We ran r2SCAN+rVV10 on amorphous Ta56Sc44 oxide (remark: a learned potential made the glass) and found that its density is 6.56 g/cm³.

We ran r2SCAN on CsHf2O3N [Imm2] and found that its density is 8.14 g/cm³ and its cohesive energy is 6.66 eV/atom.

We ran PBEsol on NbMoCN [Pmm2] and found that its density is 8.56 g/cm³, its energy above competing phases is 38 meV/atom and its states at Fermi level is 0.15 per eV per atom.

When spinel ZnFe2O4 [Fd-3m] is calculated with r2SCAN+rVV10, the density is 5.40 g/cm³, the energy above competing phases is 31 meV/atom and the cohesive energy is 4.95 eV/atom. Measurements on it find a density of 5.33 g/cm³ (spinel, X-ray density).

When hafnium aluminum titanium oxide glass (Al/(Hf+Al+Ti) = 0.26, Ti/(Hf+Al+Ti) = 0.17) is calculated with r2SCAN+rVV10 (remark: a learned potential made the glass), the density is 7.391 g/cm³, the Young's modulus is 154.549 GPa, the mean coordination of the cations is 5.876, the mean bond length is 2.024 Å and the formation energy is -3.532 eV/atom.

When BaIr2Zn2 intermetallic [I4/mmm] is calculated with r2SCAN, the density is 10.77 g/cm³, the energy above competing phases is 98 meV/atom, the cohesive energy is 4.11 eV/atom and the states at Fermi level is 0.20 per eV per atom.

We ran r2SCAN on the zirconium titanium nitride Zr3TiN5 [Cmc21] and found that its density is 6.21 g/cm³, its energy above competing phases is 34 meV/atom, its cohesive energy is 6.88 eV/atom and its states at Fermi level is 0.12 per eV per atom.

We ran r2SCAN+rVV10 on the zirconium vanadium telluride ZrVTe4 [P2/m] and found that its density is 6.41 g/cm³.